* Zn2Pb2AsP2Sb in C2: r2SCAN meta-GGA mean Zn-site bond distance (CN = 4) 2.470 Å